Computed values

Task: estimate the r²SCAN result for ordered Mg₀.₅Hg₀.₅S (P3m1) (remark: signs depend on the cell's orientation).
Answer: r22 Pockels coefficient 6.71 pm/V, r33 Pockels coefficient 2.66 pm/V, r13 Pockels coefficient -2.43 pm/V and r51 Pockels coefficient -2.21 pm/V

Q: What does r²SCAN give for GaAs₃O₉ (Cc) (remark: signs depend on the cell's orientation)?
A: The r53 Pockels coefficient is -0.20 pm/V, the r31 Pockels coefficient is -0.19 pm/V, the r21 Pockels coefficient is 0.07 pm/V and the r62 Pockels coefficient is -0.05 pm/V.

Q: What does r²SCAN and r²SCAN+rVV10 give for Ga₂Te₃ (Cc) (remark: signs depend on the cell's orientation)?
A: The r13 Pockels coefficient is 2.94 pm/V, the r51 Pockels coefficient is 2.83 pm/V, the r31 Pockels coefficient is 0.47 pm/V and the r53 Pockels coefficient is -0.07 pm/V.

Q: What does r²SCAN give for sinoite (Si₂ON₂) (remark: signs depend on the cell's orientation)?
A: The r23 Pockels coefficient is -0.54 pm/V, the r51 Pockels coefficient is -0.15 pm/V and the r13 Pockels coefficient is -0.08 pm/V.

Task: estimate the r²SCAN result for Ba2HfTiO6 (P4mm) (remark: signs depend on the cell's orientation).
Answer: r51 Pockels coefficient 10.6 pm/V, r33 Pockels coefficient 4.40 pm/V and r13 Pockels coefficient 3.35 pm/V

Task: estimate the r²SCAN and r²SCAN+rVV10 result for NH4BAsO4F (Cc) (remark: signs depend on the cell's orientation).
Answer: r31 Pockels coefficient 1.89 pm/V, r42 Pockels coefficient 1.39 pm/V, r33 Pockels coefficient -1.33 pm/V, r53 Pockels coefficient 1.27 pm/V, r21 Pockels coefficient -1.17 pm/V and r62 Pockels coefficient -1.04 pm/V

Q: What does r²SCAN give for ordered BeGe₀.₅Si₀.₅As₂ (I4̄) (remark: signs depend on the cell's orientation)?
A: The r63 Pockels coefficient is -1.33 pm/V, the r41 Pockels coefficient is -1.19 pm/V, the r13 Pockels coefficient is -0.02 pm/V and the r51 Pockels coefficient is 0.02 pm/V.

Task: estimate the r²SCAN and r²SCAN+rVV10 result for BaSe₂S (P4̄2₁m) (remark: signs depend on the cell's orientation).
Answer: r41 Pockels coefficient 0.90 pm/V and r63 Pockels coefficient 0.36 pm/V